First-principles data

Pu₄Fe₃Al₁₆ (P4/mmm) was studied in r²SCAN, where its Pu spin moment magnitude (with SOC) equals 4.69 μ_B and its total spin magnetization with SOC equals 0.98 μB per formula unit.

Within r²SCAN, LaCoGe3 (I4mm) is found to have an energy required to separate the solid into free neutral atoms of 4.62 eV atom⁻¹.

Within Boltzmann equation in r²SCAN, TiGe₂O₆ (C2/c) is found to have a coherence fraction κC/(κP + κC) at 300 K from r2SCAN BTE calculations of 13.80 %, a lattice thermal conductivity anisotropy ratio κ_max/κ_min at 300 K (BTE, r2SCAN) of 1.95, a minimum over directions of the lattice thermal conductivity κl at 300 K from r2SCAN Boltzmann transport of 2.50 W/m·K, a mean ratio of phonon line width to phonon frequency at 300 K (DFT-BTE, r2SCAN) of 2.83 %, a directionally averaged lattice thermal conductivity κL at 300 K from the r2SCAN phonon BTE of 3.35 W/m·K and a r²SCAN κl,avg at T = 300 K and grain size d = 20 nm of 2.23 W/m·K.

Within r²SCAN+rVV10, glassy Ta₀.₃₁Ti₀.₃₁Si₀.₁₇Te₀.₂₁O₂.₁₆ (remark: a learned potential made the glass) is found to have a Cahill-Pohl lower limit to the thermal conductivity at 300 K of 0.79 W/m·K, a high-temperature amorphous limit of thermal conductivity (Cahill–Pohl) of 0.85 W/m·K, a longitudinal sound velocity vl of 4.22 km/s and a transverse sound velocity of 2.34 km/s.

La₂Ni₂SnSiC₂ (P4mm) was studied in PET-OMat-S (machine-learned potential), where its volume per atom equals 17.8 Å^3/atom.

Within r²SCAN, the (101) facet of Na₃MgHP₂O₈ (P1̄) (outermost layer a half layer of NaH, subsurface NaO, from the bulk band edges) is found to have a surface ionization potential of 5.91 eV.

MgPd4Au3 (I4/mmm) was studied in r²SCAN (remark: metallic, and in good metals electrons carry most of the heat), where its κel at 300 K from the Wiedemann–Franz relation equals 180 W/m·K, its ratio of bulk to shear moduli (K/G) equals 3.34, its longitudinal acoustic velocity equals 3.99 km/s, its sound velocity vT (shear mode) equals 1.85 km/s, its Debye-averaged speed of sound equals 2.08 km/s, its θD equals 246 K and its glass limit of κ_lat equals 0.68 W/m·K.

Ba₈SbP₄ (F4̄3m) was studied in r²SCAN+rVV10, where its mean Ba Bader volume equals 39.2 Å^3, its mean Sb Bader volume equals 91.2 Å^3 and its mean P Bader volume equals 48.3 Å^3.